Computed values

Within PET-MAD-S 1.6 (machine-learned potential), Cd2 Mg2 S3 Se1 (No. 1) is found to have an energy of formation of -1.2 eV/atom.

Within r2SCAN meta-GGA, CrMn5Co6 (Immm) is found to have an energy of formation of -0.1 eV/atom.